Compound, Method, Remark, Result
"junction between In0.6875Ga0.3125As0.6875Sb0.3125 and GaSb, (110) orientation, at the in-plane lattice constant of GaSb", HSE06 + spin-orbit coupling, -, conduction band step from the first layer to the second layer 0.768 eV; valence band step from the second layer to the first layer -0.315 eV; calculated band gap Eg of the first layer 0.141 eV; calculated band gap Eg of the second layer 0.593 eV
"junction between PbTiO3 and NaSbO3, (001) orientation, at the in-plane lattice constant of LSAT", a dielectric-dependent hybrid + spin-orbit coupling, this method failed a lab check: barrier for electrons, conduction band step from the first layer to the second layer -0.875 eV
"junction between In0.5625Al0.4375As0.9375Sb0.0625 and In0.5625Al0.4375As0.8125Sb0.1875, (001) orientation, at the in-plane lattice constant of InP", HSE06 + spin-orbit coupling, -, conduction band step from the first layer to the second layer 0.0490 eV; valence band step from the second layer to the first layer -0.193 eV; calculated band gap Eg of the first layer 1.17 eV; calculated band gap Eg of the second layer 1.03 eV
"junction between La0.5Y0.5Al0.25In0.75O3 and BaSnxTi1−xO3 (x = 0.25), (001) orientation, at the in-plane lattice constant of La0.5Y0.5Al0.25In0.75O3", a dielectric-dependent hybrid + spin-orbit coupling, this method failed a lab check: barrier for electrons, conduction band step from the first layer to the second layer -1.879 eV
"junction between ZnxCd1−xSe (x = 0.875) and ZnS1−xTex (x = 0.5), (001) orientation, at the in-plane lattice constant of GaAs", HSE06 + spin-orbit coupling, -, conduction band step from the first layer to the second layer 0.512 eV; valence band step from the second layer to the first layer -0.497 eV; calculated band gap Eg of the first layer 2.139 eV; calculated band gap Eg of the second layer 2.154 eV
"junction between LaScO3 and Ba0.5Sr0.5Sn0.75Ge0.25O3, (001) orientation, at the in-plane lattice constant of LaScO3", a dielectric-dependent hybrid + spin-orbit coupling, this method failed a lab check: barrier for electrons, conduction band step from the first layer to the second layer -3.433 eV
"junction between In0.125Al0.875As0.5P0.5 and InxAl1−xP (x = 0.1875), (001) orientation, at the in-plane lattice constant of In0.1875Al0.8125P", HSE06 + spin-orbit coupling, -, conduction band step from the first layer to the second layer -0.028 eV; valence band step from the second layer to the first layer 0.344 eV; calculated band gap Eg of the first layer 1.920 eV; calculated band gap Eg of the second layer 2.236 eV
"junction between AlxGa1−xN (x = 0.875) and AlN, (10−10) orientation, at the in-plane lattice constant of AlN", HSE06 + spin-orbit coupling, -, conduction band step from the first layer to the second layer 0.234 eV; calculated band gap Eg of the first layer 5.297 eV; calculated band gap Eg of the second layer 5.635 eV
Hg0.25Zn0.75S0.125Te0.875/ZnTe on GaSb(001), HSE06 + spin-orbit coupling, -, conduction band step from the first layer to the second layer 0.670 eV; valence band step from the second layer to the first layer 0.058 eV; calculated band gap Eg of the first layer 1.231 eV; calculated band gap Eg of the second layer 1.959 eV
K0.5Na0.5Ta0.5Nb0.5O3/K0.5Na0.5NbO3 on K0.5Na0.5Ta0.5Nb0.5O3(001), a dielectric-dependent hybrid + spin-orbit coupling, this method failed a lab check: barrier for electrons, conduction band step from the first layer to the second layer -0.302 eV
"junction between CdS1−xTex (x = 0.4375) and MgSe1−xTex (x = 0.4375), (001) orientation, at the in-plane lattice constant of ZnTe", HSE06 + spin-orbit coupling, -, conduction band step from the first layer to the second layer 1.157 eV; valence band step from the second layer to the first layer 0.385 eV; calculated band gap Eg of the first layer 1.293 eV; calculated band gap Eg of the second layer 2.835 eV
"junction between Zn0.6875Mg0.3125Se0.625Te0.375 and MgSe, (110) orientation, at the in-plane lattice constant of InP", HSE06 + spin-orbit coupling, -, conduction band step from the first layer to the second layer 0.244 eV; valence band step from the second layer to the first layer 1.178 eV; calculated band gap Eg of the first layer 2.111 eV; calculated band gap Eg of the second layer 3.533 eV
"junction between GaSb and InxAl1−xSb (x = 0.0625), (001) orientation, at the in-plane lattice constant of GaSb", HSE06 + spin-orbit coupling, -, conduction band step from the first layer to the second layer 0.424 eV; valence band step from the second layer to the first layer 0.389 eV; calculated band gap Eg of the first layer 0.589 eV; calculated band gap Eg of the second layer 1.402 eV
"junction between CaHfO3 and KNbO3, (001) orientation, at the in-plane lattice constant of KNbO3", a dielectric-dependent hybrid + spin-orbit coupling, this method failed a lab check: barrier for electrons, conduction band step from the first layer to the second layer -3.32 eV
"junction between ZnxCd1−xSe (x = 0.375) and Zn0.6875Cd0.1875Mg0.125Se, (001) orientation, at the in-plane lattice constant of InP", HSE06 + spin-orbit coupling, -, conduction band step from the first layer to the second layer 0.403 eV; valence band step from the second layer to the first layer 0.0502 eV; calculated band gap Eg of the first layer 1.62 eV; calculated band gap Eg of the second layer 2.07 eV
GaAs0.25Sb0.75/InAs on InP(110), HSE06 + spin-orbit coupling, -, conduction band step from the first layer to the second layer -0.732 eV; valence band step from the second layer to the first layer 0.438 eV; calculated band gap Eg of the first layer 0.669 eV; calculated band gap Eg of the second layer 0.375 eV